Calculated properties

Task: estimate the DFT-r2SCAN result for OsGe2 in C2/m.
Answer: elastic constant C$_{44}$ 123 GPa, elastic constant C$_{55}$ 130 GPa, elastic constant C$_{66}$ 112 GPa, elastic constant C$_{15}$ -0.4 GPa, elastic constant C$_{25}$ 15.7 GPa and elastic constant C$_{35}$ -4.3 GPa

Task: estimate the DFT-r2SCAN result for Ta5CrFe4 in P4/mmm.
Answer: elastic constant C$_{11}$ 360 GPa, elastic constant C$_{12}$ 146 GPa, elastic constant C$_{13}$ 141 GPa, elastic constant C$_{33}$ 347 GPa, elastic constant C$_{44}$ 78.4 GPa and elastic constant C$_{66}$ 79.6 GPa

Task: estimate the r2SCAN+rVV10 result for a Ru(0001) contact to monolayer WSSe (S side down).
Answer: unrelaxed separation energy per unit area 1.393 J/m^2, interfacial separation d$_{int}$ 2.297 Å, contact work function 5.158 eV and change in vacuum level upon adsorption of the 2D material -1.158 eV

Q: What does DFT-r2SCAN give for TiTa4Nb in P-3m1?
A: The G is 48.6 GPa, the tensile modulus is 134 GPa, the Poisson's ratio ν is 0.37, the crystallographic density D$_x$ is 13.4 g/cm³, the bulk modulus −V(∂P/∂V) is 175 GPa and the universal anisotropy index A^U is 0.04.

Task: estimate the DFT-r2SCAN result for Mn$_2$CoAl in F$\bar{4}$3m, #216.
Answer: imaginary part of the dielectric constant due to interband transitions at 0.5 eV 0.21, imaginary part of the dielectric constant due to interband transitions at 0.75 eV 10, imaginary part of the dielectric constant due to interband transitions at 1 eV 22, imaginary part of the dielectric constant due to interband transitions at 1.25 eV 29, imaginary part of the dielectric constant due to interband transitions at 1.5 eV 25 and imaginary part of the dielectric constant due to interband transitions at 2 eV 26

Q: What does B3LYP give for CSe$_2$ (carbon diselenide) in P4$_2$/mnm, #136 (6 GPa)?
A: The calculated lowest direct band-gap energy E$_{dir}$ is 2.643 eV.

Task: estimate the DFT-r2SCAN result for Y2Al3 in Cmcm (on the lattice of Y2Ga3).
Answer: Debye temperature derived from elastic moduli 412.2 K

Q: What does r2SCAN+U give for LiCrP$_2$O$_7$ (lithium chromium pyrophosphate) in P2$_1$, #4 (remark: the magnetic order is undecided)?
A: The magnetization M is 0.27 μB per atom.

Task: estimate the DFT-r2SCAN result for NiCu5Zn6 in Cmmm.
Answer: hyperbolic bandwidth 0.00 eV and average imaginary part of the interband relative permittivity (800–2500 nm) 12

Task: estimate the PBEsol, with HSE06's band energies result for WSeS (tungsten sulfoselenide) in R3m, #160 (carriers: holes).
Answer: hole mobility along the highest-mobility axis (full matrix elements) 800 cm2/V·s, in-plane hole mobility (basal plane) 800 cm2/V·s, c-axis hole mobility (tetragonal, trigonal or hexagonal crystal) 360 cm2/V·s, hole mobility weighted by the density-of-states effective mass to the power 3/2 290 cm2/V·s, hole transport relaxation time τ$_h$ 220 fs and thermopower magnitude at a hole density of 10¹⁸ cm⁻³ from the same model 390 μV/K

Task: estimate the DFT-r2SCAN result for Sr4O3F2 in C2/m.
Answer: K$_0$ 68 GPa

Task: estimate the DFT-HSE06 result for a H substitutional on O in melt-quenched amorphous O$_{63.64}$Zr$_{18.18}$Al$_{18.18}$ (average over sites, Fermi level at the valence band maximum, referenced to the H$_2$ and O$_2$ molecules) (remark: this method failed its lab check; a learned potential made the glass; the carrier often lies away from the defect).
Answer: ΔH$_f$ of the defect, charge state 0 5.51 eV and ΔH$_f$ of the defect, charge state -1 10.08 eV

Q: What does r2SCAN+U shifted to the HSE06 gap give for URb2Br4F2 in C2/m?
A: The RI (long-wavelength limit) is 1.69, the electronic dielectric constant is 2.84, the optical constant n at 589 nm is 1.71, the static electronic birefringence is 0.103, the birefringence at a wavelength of 589 nm is 0.116 and the Abbe no. is 37.

Q: What does rVV10 give for BaMnO3 in P63mc?
A: The formation energy per atom is -2.53 eV per atom.

Q: What does DFT-r2SCAN give for Nb$_6$Mn$_6$Ge$_4$BAs in P$\bar{6}$2m, #189?
A: The crystallographic density D$_x$ is 7.89 g/cm³, the ΔE vs. competing phases is 19 meV/atom, the cohesive energy (E$_{coh}$) is 5.05 eV per atom and the DOS at E$_F$ is 0.54 per eV per atom.

Task: estimate the r2SCAN with HSE06 band edges result for Li on Mg's site in CaMgP2O7 in P-1 (remark: further charges may be stable).
Answer: (0/-) charge transition level above the VBM 1.83 eV and (0/-) charge transition level below the CBM 5.39 eV

Q: What does DFT-r2SCAN give for Ba$_2$MnZrS$_5$ in Cmc2$_1$, #36?
A: The Néel point is 35 K, the mean-field transition temperature T$_{MF}$ is 205 K, the Curie–Weiss θ is -205 K, the spin wave (SW) bandwidth W$_{SW}$ is 22 meV and the max. magnon speed is 13 km/s.

Q: What does DFT-r2SCAN give for BaMg$_2$PtGe in I4mm, #107?
A: The elastic constant C$_{11}$ is 102 GPa, the elastic constant C$_{12}$ is 19.8 GPa, the elastic constant C$_{13}$ is 47.1 GPa, the elastic constant C$_{33}$ is 95.4 GPa, the elastic constant C$_{44}$ is 25.1 GPa and the elastic constant C$_{66}$ is 20.3 GPa.

Q: What does DFT-r2SCAN give for V$_{16}$Se$_{15}$Cl in Fmm2, #42?
A: The formation energy per atom is -1.01 eV per atom.

Task: estimate the r2SCAN+rVV10 result for LiInTe$_2$ (lithium indium telluride) in P$\bar{4}$m2, #115.
Answer: K$_0$ 30 GPa

Q: What does r2SCAN with HSE06 band edges give for Nb vacancy in sulvanite Cu3NbS4 in P-43m (in the growth that favours it most)?
A: The formation energy at the VBM for charge state -2 is 5.21 eV, the formation energy at the VBM for charge state -3 is 8.21 eV and the formation energy at the VBM for charge state -4 is 11.13 eV.

Q: What does DFT-r2SCAN give for Ba$_3$Rh$_2$O$_9$ in R$\bar{3}$c, #167?
A: The √⟨u²⟩ per Cartesian component for Ba at 0 K is 0.038 Å, the √⟨u²⟩ per Cartesian component for Rh at 0 K is 0.033 Å and the √⟨u²⟩ per Cartesian component for O at 0 K is 0.060 Å.

Task: estimate the DFT-r2SCAN result for YMgIr in P-62m.
Answer: free-carrier plasma energy without interband screening 3.17 eV, minimum unscreened ħω_p over polarizations 3.10 eV, lowest bulk plasmon energy 13.23 eV, quasi-static Q$_{LSPR}$ (−ε$_1$/ε$_2$) at 633 nm 0.08, solar absorptance of an opaque sample 40 % and luminous transmittance T$_{lum}$ for a 10 nm thin film 21 %

Task: estimate the DFT-r2SCAN result for Ba$_3$Pb$_2$(BO$_3$)$_3$Br in C222$_1$, #20.
Answer: electron–LO-phonon coupling constant α$_e$ 6.53, α$_h$ 4.74, polaron binding energy for holes 187 meV, hole effective mass including the polaron correction 4.4 m₀ and effective LO phonon energy ħω_LO 37 meV

Q: What does DFT-r2SCAN give for Ca$_2$Pt$_4$CuSi$_3$ in P$\bar{4}$m2, #115?
A: The ω$_p$ is 4.66 eV, the square root of the mean-square Fermi velocity is 5.29 ×10⁵ m/s, the bulk resistivity × electron mean free path is 12.4 ×10⁻¹⁶ Ω m², the ħω_p,min is 3.47 eV, the ω$_p$,max is 5.16 eV and the resistivity–mean free path product along the best axis is 10.1 ×10⁻¹⁶ Ω m².

Task: estimate the DFT-r2SCAN result for MgAu$_2$Ga$_2$ in P6$_3$/mmc, #194.
Answer: Bader volume averaged over Mg sites 6.5 Å3, Bader volume averaged over Au sites 28.8 Å3 and Bader volume averaged over Ga sites 17.0 Å3

Q: What does r2SCAN+rVV10 give for CaZrCl$_6$ in C2/m, #12?
A: The m$_e$* is 1.90 m₀.

Q: What does DFT-r2SCAN give for yavapaiite-type BaGe(PO4)2 in C2/m (at 300 K)?
A: The 50% thermal conductivity accumulation frequency at 100 nm grain size is 113 cm⁻¹ and the 90% thermal conductivity accumulation frequency at 100 nm grain size is 354 cm⁻¹.

Q: What does DFT-r2SCAN give for Cu$_3$AuS$_2$ in P1, #1?
A: The calculated electronic band gap is 0.56 eV.

Q: What does r2SCAN+rVV10 give for C$_{12}$H$_8$N$_2$O$_4$Pd in P2$_1$/c, #14?
A: The effective hole mass parallel to a is 0.82 m₀.

Task: estimate the optPBE-vdW result for AgZn$_4$Al$_2$ in C2/m, #12 (with the lattice vectors of MgZn$_4$Al$_2$).
Answer: calculated electronic band gap 0.00 eV

Q: What does r2SCAN+rVV10 give for Fe-57 Moessbauer spectrometry of C$_{12}$H$_{12}$FeN$_{10}$O$_2$ in P2$_1$/c, #14?
A: The isomer shift (IS) at the Fe site relative to α-Fe is 0.48 mm/s, the QS(Fe) is 1.39 mm/s, the V$_{zz}$ at the Fe nucleus is 8.16 ×10²¹ V/m² and the quadrupole asymmetry parameter for iron is 0.38.